Calculated properties

According to SCAN+rVV10, wurtzite cadmium(II) selenide has a conventional cell volume of 113.6 Å³, a number of formula units Z of 2 and a volume per atom of 28.41 Å³.
According to HISS, hexagonal LaCuSi (space group No. 194) has a cell volume V (Z = 2) of 129.4 Å³ and a volume per atom of 21.57 Å³.
At the r2SCAN meta-GGA level, trigonal BaGe2 (barium digermanide) (space group No. 164) shows a unit cell volume (Z = 1) of 83.82 Å³.
At the r2SCAN meta-GGA level, monoclinic SrGeNb2O8 (space group No. 12) shows a unit cell volume of 360.3 Å³ and a number of formula units Z of 2.
According to r²SCAN+rVV10, trigonal LiSbP2Se6 (space group No. 163) has a unit cell volume of 500.2 Å³ and a number of formula units Z of 2.
At the r2SCAN meta-GGA level, tetragonal Mg2Mn6CN (space group No. 123) shows a conventional cell volume of 133.4 Å³ and a number of atoms in the cell of 10.
At the r2SCAN meta-GGA level, tetragonal Hf4GaP (space group No. 124) shows a unit cell volume (Z = 2) of 222.5 Å³.
According to rev-vdW-DF2, trigonal TiPtS2Se2 (space group No. 156) has a unit cell volume (Z = 1) of 125.4 Å³.
According to MACE-MPA-0 (machine-learned potential), tetragonal NbNO (space group No. 109) has a unit-cell volume of 162.4 Å³ and a number of formula units Z of 4.
According to HSE06 hybrid DFT, orthorhombic YCoAlGa (space group No. 36) has a unit cell volume of 276.6 Å³ and a number of formula units Z of 4.
At the HSE06 hybrid DFT level, orthorhombic GeTi3C3Sn (space group No. 38) shows a volume of the unit cell (Z = 2) of 256.1 Å³.
According to HSE06+D3, C4H9NO3 (space group P212121) has a unit-cell volume of 525.0 Å³ and a number of formula units Z of 4.
According to r²SCAN+rVV10, hexagonal LiNbSi2P4 (space group No. 194) has a unit cell volume of 282.7 Å³, a number of formula units Z of 2 and a volume per atom of 17.67 Å³.
According to r2SCAN meta-GGA, Zr2N (space group R-3m) has a conventional cell volume (hexagonal axes) of 147.4 Å³, a number of atoms in the cell of 9 and a volume per atom of 16.38 Å³.
At the revPBE+D3 level, hcp elemental ruthenium (space group No. 194) shows a cell volume V of 26.58 Å³ and a number of atoms in the cell of 2.
According to PET-MAD-S 1.6 (machine-learned potential), zinc-blende aluminium arsenide has a unit-cell volume (8 atoms) of 183.4 Å³ and a volume per atom of 22.93 Å³.
At the PET-MAD-S 1.6 (machine-learned potential) level, rock-salt PbSe (space group Fm-3m) shows a cell volume V (8 atoms) of 236.8 Å³.
At the PET-OMat-S (machine-learned potential) level, Ti2Te3 (space group P-31c) shows a conventional cell volume of 512.7 Å³, a number of atoms in the cell of 20 and a volume per atom of 25.64 Å³.
At the r²SCAN+rVV10 level, rhombohedral In7As5Te3 (space group No. 160) shows a unit cell volume (hexagonal axes, Z = 3) of 1369 Å³ and a volume per atom of 30.43 Å³.
At the r2SCAN meta-GGA level, trigonal Ba2H3Br (space group No. 164) shows a cell volume V of 131.2 Å³ and a number of formula units Z of 1.
At the GGA-PBEsol level, hexagonal Al2CO (aluminium monoxycarbide) (space group No. 187) shows a cell volume V (4 atoms) of 42.00 Å³ and a volume per atom of 10.50 Å³.
According to GGA-PBEsol, VW2 (space group I4/mmm) has a volume of the unit cell (Z = 2) of 88.04 Å³.
According to r2SCAN meta-GGA, hexagonal TiRuAl (space group No. 189) has a conventional cell volume of 135.2 Å³, a number of atoms in the cell of 9 and a volume per atom of 15.02 Å³.
At the HSE06+D3 level, trigonal BrCl (bromine(I) chloride) (space group No. 144) shows a unit cell volume (6 atoms) of 182.3 Å³.
According to GGA-PBEsol, trigonal MgCuS2 (space group No. 156) has a unit cell volume (Z = 1) of 78.96 Å³ and a volume per atom of 19.74 Å³.
At the GGA-PBE level, rhombohedral Y2ScAlO6 (space group No. 146) shows a unit-cell volume (hexagonal axes, Z = 3) of 354.0 Å³ and a volume per atom of 11.80 Å³.
At the vdW-DF-cx level, Pt5SnPb (space group P4/mmm) shows a volume of the unit cell (7 atoms) of 127.7 Å³.
According to DFT-LDA, tetragonal YCuAs2 (space group No. 129) has a conventional cell volume (Z = 2) of 140.9 Å³ and a volume per atom of 17.61 Å³.
According to r2SCAN meta-GGA, monoclinic Ag2RuF8 (space group No. 12) has a volume of the conventional unit cell (22 atoms) of 330.2 Å³ and a volume per atom of 15.01 Å³.
According to GGA-PBEsol, orthorhombic Sc2Mn2FeCo3C2 (space group No. 69) has a conventional cell volume of 438.6 Å³, a number of atoms in the cell of 40 and a volume per atom of 10.97 Å³.
At the r²SCAN+rVV10 level, trigonal NaAsTeO6 (space group No. 149) shows a unit-cell volume of 109.2 Å³ and a number of formula units Z of 1.
At the GGA-PBEsol level, orthorhombic CaSnO3 (calcium metastannate) (space group No. 74) shows a conventional cell volume (20 atoms) of 250.5 Å³.